formula  symmetry  functional  result
KLi4Zn3F12  Im-3, cubic  r2SCAN  distance to the convex hull 55 meV per atom; cohesive energy 3.81 eV per atom; total density of states (TDOS) at EF 0.75 per eV per atom; Sommerfeld parameter γ from the bare DOS at EF 35.4 mJ/(mol K²); volumetric mass density 3.92 g/cm3
Ti2V4Zn3N3  C2/c  r2SCAN  distance to the convex hull 75 meV per atom; cohesive energy 4.83 eV per atom; total density of states (TDOS) at EF 0.52 per eV per atom; Sommerfeld parameter γ from the bare DOS at EF 14.8 mJ/(mol K²); volumetric mass density 6.29 g/cm3
Y2Sc3S6  C2/m, monoclinic  r2SCAN  distance to the convex hull 3 meV per atom; cohesive energy 5.73 eV per atom; total density of states (TDOS) at EF 0.42 per eV per atom; Sommerfeld parameter γ from the bare DOS at EF 11.0 mJ/(mol K²); volumetric mass density 3.69 g/cm3
Y3Al5  Cmcm, orthorhombic  r2SCAN  distance to the convex hull 56 meV per atom; cohesive energy 4.29 eV per atom; total density of states (TDOS) at EF 0.53 per eV per atom; Sommerfeld parameter γ from the bare DOS at EF 10.08 mJ/(mol K²); volumetric mass density 3.78 g/cm3
Y12Co6Ga  Im-3  r2SCAN  distance to the convex hull 29 meV per atom; cohesive energy 4.38 eV per atom; total density of states (TDOS) at EF 0.71 per eV per atom; Sommerfeld parameter γ from the bare DOS at EF 31.5 mJ/(mol K²); volumetric mass density 5.45 g/cm3
YPd4As2  Cmmm, orthorhombic  r2SCAN  distance to the convex hull 80 meV per atom; cohesive energy 4.45 eV per atom; total density of states (TDOS) at EF 0.38 per eV per atom; Sommerfeld parameter γ from the bare DOS at EF 6.23 mJ/(mol K²); volumetric mass density 8.99 g/cm3
Hf2WFe5B2  P4/mbm  r2SCAN  distance to the convex hull 160 meV per atom; cohesive energy 5.88 eV per atom; total density of states (TDOS) at EF 0.09 per eV per atom; Sommerfeld parameter γ from the bare DOS at EF 2.2 mJ/(mol K²); volumetric mass density 12.17 g/cm3; DFT+SOC formation energy -0.243 eV per atom
W3B2  Immm, orthorhombic  r2SCAN  distance to the convex hull 110 meV per atom; cohesive energy 7.46 eV per atom; total density of states (TDOS) at EF 0.36 per eV per atom; Sommerfeld parameter γ from the bare DOS at EF 4.25 mJ/(mol K²); volumetric mass density 16.33 g/cm3; DFT+SOC formation energy -0.188 eV per atom
VGa  P4/mmm, tetragonal  r2SCAN  distance to the convex hull 0.0 meV per atom; cohesive energy 4.06 eV per atom; total density of states (TDOS) at EF 0.50 per eV per atom; Sommerfeld parameter γ from the bare DOS at EF 2.38 mJ/(mol K²); volumetric mass density 6.98 g/cm3
Ba3Pd4Bi2As2  P-3m1, trigonal  r2SCAN+rVV10  distance to the convex hull 95 meV per atom; cohesive energy 4.05 eV per atom; total density of states (TDOS) at EF 0.46 per eV per atom; Sommerfeld parameter γ from the bare DOS at EF 11.9 mJ/(mol K²); volumetric mass density 7.80 g/cm3; DFT+SOC formation energy -0.796 eV per atom
Ca2Bi3  Pnna, orthorhombic  r2SCAN+rVV10  distance to the convex hull 8 meV per atom; cohesive energy 3.17 eV per atom; total density of states (TDOS) at EF 0.25 per eV per atom; Sommerfeld parameter γ from the bare DOS at EF 2.90 mJ/(mol K²); volumetric mass density 7.37 g/cm3; DFT+SOC formation energy -0.732 eV per atom
ScHf2Ru3  P-3m1, trigonal  r2SCAN  distance to the convex hull 0.0 meV per atom; cohesive energy 6.76 eV per atom; total density of states (TDOS) at EF 0.27 per eV per atom; Sommerfeld parameter γ from the bare DOS at EF 3.78 mJ/(mol K²); volumetric mass density 11.73 g/cm3; DFT+SOC formation energy -0.822 eV per atom
LaNiRhIn2  P4/nmm, tetragonal  r2SCAN  distance to the convex hull 97 meV per atom; cohesive energy 4.29 eV per atom; total density of states (TDOS) at EF 0.59 per eV per atom; Sommerfeld parameter γ from the bare DOS at EF 6.95 mJ/(mol K²); volumetric mass density 8.32 g/cm3
BaPd3Ga  Cm, monoclinic  r2SCAN  distance to the convex hull 95 meV per atom; cohesive energy 4.04 eV per atom; total density of states (TDOS) at EF 0.37 per eV per atom; Sommerfeld parameter γ from the bare DOS at EF 4.40 mJ/(mol K²); volumetric mass density 8.50 g/cm3
Ge5SbTe7  Cm, monoclinic  r2SCAN+rVV10  distance to the convex hull 59 meV per atom; cohesive energy 3.15 eV per atom; total density of states (TDOS) at EF 0.41 per eV per atom; Sommerfeld parameter γ from the bare DOS at EF 12.6 mJ/(mol K²); volumetric mass density 6.27 g/cm3; DFT+SOC formation energy -0.021 eV per atom
Eu2GaI  P21/m, monoclinic  r2SCAN+rVV10  distance to the convex hull 0.0 meV per atom; cohesive energy 3.37 eV per atom; total density of states (TDOS) at EF 0.48 per eV per atom; Sommerfeld parameter γ from the bare DOS at EF 4.48 mJ/(mol K²); volumetric mass density 6.69 g/cm3; DFT+SOC formation energy -1.047 eV per atom